With r2SCAN meta-GGA, we obtain for a random alloy of Sc0.75Mn0.25Se (Fm-3m) a mixing energy per atom (ΔE_mix) of 10.5 meV per atom, a regular-solution coefficient of the mixing energy of 0.112 eV per shared site, a ρ of 5.18 g/cm3 and a relative volume deviation from Vegard's law of 0.1 %.
With r2SCAN meta-GGA, we obtain for a random alloy of Fe0.5Mn0.5Al6 (Cmcm) a mixing energy per atom (ΔE_mix) of -2.2 meV per atom, a regular-solution coefficient of the mixing energy of -0.060 eV per shared site, a total spin moment per atom of 0.00 μB/atom, a ρ of 3.46 g/cm3 and a relative volume deviation from Vegard's law of -0.3 %.
With r2SCAN meta-GGA, we obtain for a random mixed crystal of In0.5Gd1.5O3 (Ia-3) a mixing energy per atom (ΔE_mix) of 32.2 meV per atom, a regular-solution coefficient of the mixing energy of 0.430 eV per shared site, a total spin moment per atom of 0.00 μB/atom, a ρ of 7.51 g/cm3 and a relative volume deviation from Vegard's law of 0.2 %.
Calculations on a random mixed crystal of In0.75Ga0.25Se (R3m) with r2SCAN+rVV10 yield a mixing energy per atom (ΔE_mix) of 9.4 meV per atom, a regular-solution coefficient of the mixing energy of 0.101 eV per shared site, a ρ of 5.37 g/cm3 and a relative volume deviation from Vegard's law of 0.3 %.
With r2SCAN+rVV10, we obtain for a random mixed crystal of Sn0.952W0.048S2 (P-3m1) a mixing energy per atom (ΔE_mix) of 11.1 meV per atom, a regular-solution coefficient of the mixing energy of 0.737 eV per shared site, a total spin moment per atom of 0.03 μB/atom, a ρ of 4.48 g/cm3 and a relative volume deviation from Vegard's law of 0.6 %.
Calculations on a random mixed crystal of Ni0.667Ca0.333Nb2O6 (Pbcn) with r2SCAN+U yield a mixing energy per atom (ΔE_mix) of 14.6 meV per atom, a regular-solution coefficient of the mixing energy of 0.589 eV per shared site, a total spin moment per atom of 0.15 μB/atom, a ρ of 5.27 g/cm3 and a relative volume deviation from Vegard's law of 0.5 %.
With r2SCAN+rVV10, we obtain for a random mixed crystal of CdSn0.733Si0.267P2 (I-42d) a mixing energy per atom (ΔE_mix) of 9.2 meV per atom, a regular-solution coefficient of the mixing energy of 0.188 eV per shared site, a ρ of 4.64 g/cm3 and a relative volume deviation from Vegard's law of -0.1 %.